When orthorhombic Sr₂MgBiP (Cmc2₁, #36) is calculated with r2SCAN+rVV10, the conduction-band effective mass is 0.36 m0.
We ran r²SCAN on cubic ZrIrZnAl (F4̄3m, #216) and found that its conduction-band effective mass is 0.82 m0.
We ran r²SCAN on Li2Sr3Si2 (Pbcm) and found that its conduction-band effective mass is 0.61 m0.
When monoclinic CaZn₂Cl₆ (C2/m, #12) is calculated with r2SCAN+rVV10, the conduction-band effective mass is 0.53 m0.
When HfTiNi2Si2 (R3m) (-1.5% biaxial strain in the (0001) plane, other dimensions held) is calculated with TM, the conduction-band effective mass is 0.72 m0.
We ran r²SCAN on orthorhombic NiAlS₂ (I2₁2₁2₁, #24) and found that its conduction-band effective mass is 2.70 m0.
When monoclinic Ca₄MoW₂SeO₁₆ (P2, #3) is calculated with GGA-PBEsol (remark: doubtful), the conduction-band effective mass is 4.52 m0.
When tetragonal Rb₂Ca₂SbBi (P4mm, #99) is calculated with HSE, the conduction-band effective mass is 0.19 m0.
When monoclinic NaCuScCl₅ (C2/c, #15) is calculated with r²SCAN, the conduction-band effective mass is 1.80 m0.
We ran HSE12+SOC on Ba2MgF6 (P-3m1) and found that its conduction-band effective mass is 0.83 m0.
We ran HSE on tetragonal Ta₄Ir₅P₅ (I4̄, #82) (under 4 GPa) (remark: doubtful) and found that its conduction-band effective mass is 0.49 m0.
We ran r²SCAN on tetragonal Ba₂CdSi₂O₇ (P4̄2₁m, #113) and found that its conduction-band effective mass is 0.49 m0.
We ran r²SCAN on orthorhombic SrSiN₂ (Cmce, #64) and found that its conduction-band effective mass is 0.70 m0.
When trigonal Ba₃Fe₂HfO₈ (P3̄m1, #164) is calculated with r2SCAN+U, the conduction-band effective mass is 7.30 m0.
When Cs3Sr2USe6 (C2/m) is calculated with r2SCAN+rVV10, the conduction-band effective mass is 8.10 m0.
We ran r²SCAN on hexagonal CsPuO₂(CO₃) (P6₃/mmc, #194) and found that its conduction-band effective mass is 9.90 m0.
When tetragonal Na₄MnCl₆F (I4̄m2, #119) is calculated with r2SCAN+U+rVV10, the conduction-band effective mass is 3.20 m0.
When monoclinic LaP₇ (P2₁/c, #14) is calculated with r²SCAN, the conduction-band effective mass is 0.91 m0.
We ran r2SCAN+D3(BJ) on monoclinic CH₇P₇O₄ (Pc, #7) (under 1.5 GPa) (remark: doubtful) and found that its conduction-band effective mass is 2.03 m0.
We ran r²SCAN on cubic Cs₂FeCr(CN)₆ (Fm3̄m, #225) and found that its conduction-band effective mass is 4.70 m0.
We ran r2SCAN+D3(BJ) on orthorhombic Ba₃MgGe₂ (Ibam, #72) (remark: doubtful: the gap is so narrow that the bands may be inverted) and found that its conduction-band effective mass is 0.23 m0.
We ran r2SCAN+rVV10 on orthorhombic BaLaAgSe₃ (Cmcm, #63) and found that its conduction-band effective mass is 0.78 m0.
When monoclinic Ca₂CoO₄ (P2₁/c, #14) is calculated with r2SCAN+U, the conduction-band effective mass is 46.00 m0.
We ran r²SCAN on monoclinic La₂InN₃ (C2/c, #15) and found that its conduction-band effective mass is 0.90 m0.
We ran r²SCAN on rhombohedral Li₄Pu₃SbS₈ (R3̄m, #166) and found that its conduction-band effective mass is 7.90 m0.
When triclinic CuC₃N₇H₄ (P1̄, #2) is calculated with r2SCAN+rVV10, the conduction-band effective mass is 10.00 m0.
When monoclinic Rb₂Pu₂HfSe₆ (C2/m, #12) is calculated with r2SCAN+rVV10, the conduction-band effective mass is 12.00 m0.
When trigonal KPbVBr₆ (P3̄1c, #163) is calculated with r2SCAN+U+rVV10, the conduction-band effective mass is 16.00 m0.
When trigonal Na₃Zn₂NiF₉ (P3̄m1, #164) is calculated with r2SCAN+U, the conduction-band effective mass is 0.51 m0.
When tetragonal NaAlSnO₄ (I4̄, #82) is calculated with TM, the conduction-band effective mass is 0.43 m0.
When tetragonal K₄WO₅ (I4, #79) (+1% (110) biaxial strain) is calculated with r2SCAN-L, the conduction-band effective mass is 0.73 m0.
We ran LAK on rhombohedral Ba₃In₄O₉ (R32, #155) and found that its conduction-band effective mass is 0.29 m0.